Simulation summary

## Ga3O3(PO4) (R3m)
DFT-r2SCAN results
Cv (T = 50 K): 26 J/(mol K)
Cv (T = 100 K): 74 J/(mol K)
Cv (T = 200 K): 144 J/(mol K)
Cv (T = 298 K): 187 J/(mol K)
Cv (T = 600 K): 242 J/(mol K)
Cv (T = 1000 K): 262 J/(mol K)

## Ca2GaAlO5 (Ima2)
DFT-r2SCAN results
Cv (T = 50 K): 17.1 J/(mol K)
Cv (T = 100 K): 61.2 J/(mol K)
Cv (T = 200 K): 132.3 J/(mol K)
Cv (T = 298 K): 169.2 J/(mol K)
Cv (T = 600 K): 207.9 J/(mol K)
Cv (T = 1000 K): 217.8 J/(mol K)